NaSbP₂S₆ (space group P2₁)
functional: r²SCAN
elastic stiffness C11: 31.3 GPa
elastic stiffness C12: 12.3 GPa
elastic stiffness C13: 10.5 GPa
elastic stiffness C22: 22.5 GPa
elastic stiffness C23: 12.6 GPa
elastic stiffness C33: 26.0 GPa

LuTa3O9 (space group P21/m)
functional: r²SCAN
me* along b: 0.79 mₑ
electron m* at 26° relative to the c axis: 1.2 mₑ
electron effective mass m* along a direction tilted 26° from the reciprocal axis a*: 3.5 mₑ

La-Rh-In compound La₆RhIn₂ (space group P-62m)
functional: r²SCAN
occupation n_5s per In atom: 1.2
centre of gravity of the occupied In 5s states with respect to the Fermi energy: -5.21 eV
occupation n_5p per In atom: 2.1
centre of gravity of the occupied In 5p states with respect to the Fermi energy: -1.19 eV

Sr6Mg23 (space group Fm-3m), (100) surface, ending in 4 Mg over 4 Mg and Sr and, on the other side, ending in Sr4Mg3 over 4 Mg
functional: r²SCAN
mean specific surface energy: 0.66 J m⁻²
average tensile surface stress (τ11 + τ22)/2: 0.3 N/m

a-Al₂O₃ with a Lu₃Al metal gate
functional: r²SCAN
remark: a learned potential made the glass
Φm of the separated electrode: 3.07 eV
rigid work of separation: 4.04 J m⁻²

UIBr₆ (space group C2/m)
functional: r2SCAN+rVV10
ΔE to next VB (same spin): 0.06 eV
splitting between the highest spin-up and highest spin-down valence states: 0.11 eV

LiMn₃S₄F₂ (space group P-3m1)
functional: r2SCAN+rVV10
real part of the dielectric function at 633 nm: 5.3
imaginary part of the dielectric function at 633 nm: 5.9

LaOF (space group Pnma)
functional: HSE
computed band gap: 6.50 eV